Simulation summary

cubic perovskite rubidium lead trichloride was studied in r2SCAN, where its energy difference ΔE with respect to the R-3c phase equals 35.06 meV/atom.